Simulation summary

| compound | symmetry | method | magnetic moment [μB/formula unit] |
|---|---|---|---|
| tetragonal V-Ru compound V<sub>2</sub>Ru | I4/mmm, #139 | r²SCAN | 0.00 |